Calculated properties

Within DFT-r2SCAN, K2Au3 (space group Immm) is found to have a ρ × λ (worst axis) of 60.3 ×10⁻¹⁶ Ω m². B2 Nb2 Ru5 Sb1 (space group P4/mbm) was studied in DFT-r2SCAN, where its ρ × λ (worst axis) equals 118 ×10⁻¹⁶ Ω m².